DFT results

Q: What does r²SCAN give for Pt₃In₂ with 2/12 of the Pt sublattice occupied by Pd and 2/8 of the In sublattice by Zn?
A: The relative formation volume is -1.28 %, the heat of formation (ΔH_form) is -0.536 eV/atom and the E_hull (compound itself excluded from the hull) is 0.048 eV/atom.

Q: What does r²SCAN give for Cu10Sn3 with In on 1 of 6 Sn sites?
A: The relative formation volume is -8.47 %, the heat of formation (ΔH_form) is -0.00385 eV/atom and the E_hull (compound itself excluded from the hull) is 0.021 eV/atom.

Q: What does r²SCAN give for Ni₂In with 3/16 of the Ni sublattice occupied by Cu and 4/8 of the In sublattice by Pb (remark: it fails the test of stability)?
A: The relative formation volume is -11.6 %, the heat of formation (ΔH_form) is 0.0698 eV/atom and the E_hull (compound itself excluded from the hull) is 0.15 eV/atom.

Q: What does r²SCAN give for the PdAl intermetallic?
A: The relative formation volume is -6.68 %, the heat of formation (ΔH_form) is -180.2 kJ/mol, the E_hull (compound itself excluded from the hull) is -19.4 kJ/mol, the Young's modulus E is 191 GPa, the bulk modulus (K) is 165 GPa and the modulus of rigidity is 73 GPa.

Task: estimate the r²SCAN result for the AuSn₄ intermetallic.
Answer: relative formation volume -0.192 %, heat of formation (ΔH_form) -34.60 kJ/mol and E_hull (compound itself excluded from the hull) 15.0 kJ/mol

Task: estimate the r²SCAN result for CuSn with 4/10 of the Cu sublattice occupied by Au and 2/10 of the Sn sublattice by Pb.
Answer: relative formation volume -1.71 %, heat of formation (ΔH_form) -0.0860 eV/atom and E_hull (compound itself excluded from the hull) 0.017 eV/atom

Q: What does r²SCAN give for NiGa with 5 of 10 Ni atoms replaced by Co?
A: The relative formation volume is -20.5 %, the heat of formation (ΔH_form) is -0.286 eV/atom and the E_hull (compound itself excluded from the hull) is 0.027 eV/atom.

Q: What does r²SCAN give for the CoAl intermetallic?
A: The relative formation volume is -15.1 %, the heat of formation (ΔH_form) is -104.4 kJ/mol and the E_hull (compound itself excluded from the hull) is -48 kJ/mol.

Q: What does r²SCAN give for Pt3Zn?
A: The relative formation volume is -2.00 %, the heat of formation (ΔH_form) is -140.8 kJ/mol and the E_hull (compound itself excluded from the hull) is -18.4 kJ/mol.

Task: estimate the r²SCAN result for Cu₃Al with 9/18 of the Cu sublattice occupied by Pd and 1/6 of the Al sublattice by Pb (remark: it fails the test of stability).
Answer: relative formation volume -5.56 %, heat of formation (ΔH_form) -0.4385 eV/atom and E_hull (compound itself excluded from the hull) 0.0588 eV/atom

Task: estimate the r²SCAN result for Ni3Sn.
Answer: relative formation volume -15.2 %, heat of formation (ΔH_form) -61.2 kJ/mol, E_hull (compound itself excluded from the hull) 2.92 kJ/mol, Young's modulus E 198 GPa, bulk modulus (K) 187 GPa and modulus of rigidity 75 GPa

Q: What does r²SCAN give for Ag₉In₄ with 7/36 of the Ag sublattice occupied by Au and 3/16 of the In sublattice by Zn?
A: The relative formation volume is -5.07 %, the heat of formation (ΔH_form) is -0.0970 eV/atom and the E_hull (compound itself excluded from the hull) is 0.029 eV/atom.

Task: estimate the r²SCAN result for AgZn with 2 of 10 Zn atoms replaced by Sb (remark: it fails the test of stability).
Answer: relative formation volume -1.13 %, heat of formation (ΔH_form) 0.0370 eV/atom and E_hull (compound itself excluded from the hull) 0.0700 eV/atom

Task: estimate the r²SCAN result for Cu₉In₄ with 4 of 36 Cu atoms replaced by Pt.
Answer: relative formation volume -9.53 %, heat of formation (ΔH_form) -0.114 eV/atom and E_hull (compound itself excluded from the hull) 0.046 eV/atom

Task: estimate the r²SCAN result for Ni₃Sn₄ with 4 of 12 Sn atoms replaced by In.
Answer: relative formation volume -11.4 %, heat of formation (ΔH_form) -0.227 eV/atom and E_hull (compound itself excluded from the hull) 0.015 eV/atom

Q: What does r²SCAN give for Pd8Al21 with Au on 8 of 16 Pd sites (remark: it fails the test of stability)?
A: The relative formation volume is 0.347 %, the heat of formation (ΔH_form) is -0.409 eV/atom and the E_hull (compound itself excluded from the hull) is 0.072 eV/atom.

Task: estimate the r²SCAN result for PtSn with 5 of 10 Pt atoms replaced by Ni.
Answer: relative formation volume -7.99 %, heat of formation (ΔH_form) -0.495 eV/atom and E_hull (compound itself excluded from the hull) -0.024 eV/atom

Task: estimate the r²SCAN result for Au₂Ga with 8 of 16 Au atoms replaced by Pt (remark: it fails the test of stability).
Answer: relative formation volume -4.04 %, heat of formation (ΔH_form) -0.349 eV/atom and E_hull (compound itself excluded from the hull) 0.102 eV/atom

Q: What does r²SCAN give for Cu₃Sn with 6/30 of the Cu sublattice occupied by Ni and 2/10 of the Sn sublattice by Zn?
A: The relative formation volume is -9.77 %, the heat of formation (ΔH_form) is -0.0454 eV/atom and the E_hull (compound itself excluded from the hull) is 0.053 eV/atom.

Task: estimate the r²SCAN result for Ni2In with Au on 5 of 16 Ni sites and Pb on 1 of 8 In sites.
Answer: relative formation volume -13.3 %, heat of formation (ΔH_form) -0.0460 eV/atom and E_hull (compound itself excluded from the hull) 0.101 eV/atom

Task: estimate the r²SCAN result for Au₂Al with 8 of 16 Au atoms replaced by Fe.
Answer: relative formation volume -4.56 %, heat of formation (ΔH_form) -0.268 eV/atom and E_hull (compound itself excluded from the hull) 0.0013 eV/atom

Task: estimate the r²SCAN result for PdGa.
Answer: relative formation volume -13.5 %, heat of formation (ΔH_form) -128.0 kJ/mol, E_hull (compound itself excluded from the hull) -20 kJ/mol, Young's modulus E 152 GPa, bulk modulus (K) 148 GPa and modulus of rigidity 57 GPa

Task: estimate the r²SCAN result for Pd₅Al with 8/20 of the Pd sublattice occupied by Zn and 1/4 of the Al sublattice by Sb (remark: it fails the test of stability).
Answer: relative formation volume -6.47 %, heat of formation (ΔH_form) -0.595 eV/atom and E_hull (compound itself excluded from the hull) 0.077 eV/atom

Task: estimate the r²SCAN result for the Cu₅Sn₄ intermetallic.
Answer: relative formation volume -6.04 %, heat of formation (ΔH_form) -25.38 kJ/mol and E_hull (compound itself excluded from the hull) 14.67 kJ/mol